Calculated properties

| Formula | Symmetry | Functional | Result |
|---|---|---|---|
| CsW2Se6 | Fd-3m | PBE | unit cell volume 2338 Å³; number of formula units Z 8 |
| AgHgO | P4/mmm | PBE | unit cell volume 56.52 Å³; number of formula units Z 1; volume per atom 18.84 Å³ |
| MgSn2O2(PO4)2 | Fdd2 | r2SCAN | unit cell volume (120 atoms) 1480 Å³; volume per atom 12.33 Å³ |
| NaCl-type mercury(II) telluride | - | HSE06 | cell volume (8 atoms) 224.1 Å³ |
| Zr2AsN | R-3m | r2SCAN | unit-cell volume (hexagonal axes, Z = 3) 190.9 Å³ |
| Pt3CuAl3 | R3m | PBEsol | unit cell volume (hexagonal axes, Z = 3) 304.9 Å³; volume per atom 14.52 Å³ |
| CrTeAt | I41md | r²SCAN+rVV10 | volume of the conventional unit cell (24 atoms) 736.1 Å³ |
| Pd2Ga | Pnma | r2SCAN | cell volume 175.2 Å³; number of formula units Z 4 |